First-principles data

## Sr2ZnO2ClBr (I4mm)
MACE-MPA-0 (machine-learned potential) results
unit cell volume (14 atoms): 278.7 Å³

## D023 HfAl3 (I4/mmm)
vdW-DF3-opt2 results
volume of the conventional unit cell: 271.4 Å³
number of atoms in the cell: 16

## LuZnGa3 (I4mm)
GGA-PBEsol results
unit cell volume (Z = 2): 176.9 Å³

## trigonal GST-147
r2SCAN+rVV10 results
volume of the unit cell: 380.0 Å³
number of formula units Z: 1

## RuPdSb (F-43m)
r²SCAN results
unit cell volume (Z = 4): 222.0 Å³

## Mo5Sn (P2/m)
GGA-PBEsol results
unit cell volume: 96.00 Å³
number of formula units Z: 1
volume per atom: 16.00 Å³

## L12 PdCu3 (Pm-3m)
GGA-PBE results
conventional cell volume (4 atoms): 51.28 Å³

## HMgOF (Pmn21)
GGA-PBEsol results
unit cell volume (8 atoms): 69.52 Å³
volume per atom: 8.690 Å³

## BaAg5S4 (P-1)
r2SCAN+rVV10 results
cell volume: 248.9 Å³
number of atoms in the cell: 10

## Sc29S35 (R-3)
r²SCAN results
unit cell volume (hexagonal axes): 3748 Å³
number of atoms in the cell: 192

## RbBa2Nb3O10 (Cmcm)
r²SCAN results
unit cell volume: 993.3 Å³
number of atoms in the cell: 64

## RbYSe2 (R-3m)
r²SCAN results
cell volume (hexagonal axes): 368.6 Å³
number of atoms in the cell: 12

## C12H8Cl2N2O4S (P-1)
r2SCAN+rVV10 results
unit-cell volume (58 atoms): 674.5 Å³
volume per atom: 11.63 Å³

## In3SnI5 (P2_1/c)
r2SCAN+rVV10 results
unit cell volume (36 atoms): 1345 Å³

## KRhS2 (C2/m)
GGA-PBEsol results
cell volume V: 157.8 Å³
number of formula units Z: 2
volume per atom: 19.73 Å³

## K2SeCl2Br4 (I4/m)
HSE results
cell volume (18 atoms): 569.0 Å³

## SrScCl5 (P2_1/c)
r²SCAN results
volume of the conventional unit cell (Z = 4): 772.5 Å³

## Cu2Al2SeS3 (C2)
DFT-LDA results
conventional cell volume: 293.7 Å³
number of formula units Z: 2

## La8(N3)N4F11 (C2/m)
r2SCANh results
cell volume V: 1730 Å³
number of formula units Z: 4

## ScZrNiZn (P4mm)
GGA-PBEsol results
volume of the unit cell: 66.84 Å³
number of formula units Z: 1

## RbScS2 (R-3m)
r2SCAN+rVV10 results
volume of the unit cell (hexagonal axes): 288.1 Å³
number of formula units Z: 3
volume per atom: 24.01 Å³

## Ti4Mn4Co4Sn3Ge (P-43m)
SOGGA results
unit cell volume: 207.2 Å³
number of formula units Z: 1

## Hf4CN2 (I-4m2)
GGA-PBEsol results
unit-cell volume (Z = 2): 185.5 Å³
volume per atom: 13.25 Å³

## YAuAgAl (Imm2)
r²SCAN results
cell volume: 156.2 Å³
number of atoms in the cell: 8
volume per atom: 19.53 Å³